Calculated properties

Sr$_3$CoTi$_2$O$_9$ in P$\bar{3}$m1 was studied in r2SCAN+U, where its calculated direct band gap deformation potential ∂E$_g$,dir/∂ln V equals 0.52 eV, its logarithmic volume derivative of the magnetic moment equals 2.08 and its bulk modulus of elasticity equals 185 GPa. CuCo$_2$(AsO$_4$)$_2$ in P$\bar{1}$ (at 300 K) was studied in r2SCAN+U, where its intragranular κ$_{lat}$ along the a axis (grain size 100 nm) equals 5.8 W m⁻¹ K⁻¹, its b-axis lattice thermal conductivity of a single 100 nm grain equals 5.1 W m⁻¹ K⁻¹ and its lattice thermal conductivity κ$_L$ of an individual 100 nm crystallite along the c axis equals 4.4 W m⁻¹ K⁻¹. Within r²SCAN, Cs$_2$NaCmF$_6$ in Fm$\bar{3}$m is found to have a total moment μ$_{tot}$ of 7 μB per formula unit and a magnetization of 0.42 T. Cr$_6$AlSi$_2$B$_6$ in Cmmm was studied in GGA-PBEsol, where its net spin moment equals 0.00 μB/atom. Within r²SCAN, PdCu$_6$Ag in P4/mmm is found to have an occupation n_4d per Pd atom of 9.5, an occupied Pd 4d band center relative to the Fermi level of -3.10 eV, an occupation n_3d per Cu atom of 9.8, an occupied Cu 3d band center relative to the Fermi level of -2.60 eV, an occupation n_4d per Ag atom of 9.8 and an occupied Ag 4d band center relative to the Fermi level of -5.41 eV. Within HSE06, ZnAl$_4$Sb$_4$S in R3m is found to have a minimum optical phonon frequency ω$_{min}$ at the Γ point (imaginary modes negative) of 39.94 cm^-1. Within r²SCAN, ZnAlAsSe in R3m (at 300 K) is found to have a lattice heat conductivity of 18 W m⁻¹ K⁻¹, an isotopically pure lattice thermal conductivity of 19 W m⁻¹ K⁻¹, a lattice thermal conductivity of a polycrystal with 100 nm grains of 8.8 W m⁻¹ K⁻¹, a lattice thermal diffusivity of 11 mm²/s, a heat capacity at constant volume (C$_v$) of 1.66 MJ/(m³ K) and a heat-capacity-weighted anharmonic linewidth (% of frequency) of 0.68. TlSb$_3$S$_5$ in P2$_1$/c was studied in r2SCAN+rVV10, where its shear modulus equals 13 GPa and its elastic modulus equals 33 GPa.